First-principles data

DFT-PBEsol predicts that NiPdSi₂ (No. 4) has a density of states at the Fermi level of 0.252 states/eV per atom. DFT (LDA) gives TiCu (R-3m) a density of states at the Fermi level of 1.129 states/eV per atom and an average Fermi velocity of 3.672 10⁵ m/s. DFT-PBE gives the (001) Ni surface (d_slab = 21.1 Å) (remark: doubtful) a density of states at the Fermi level of 1.753 states/eV per atom.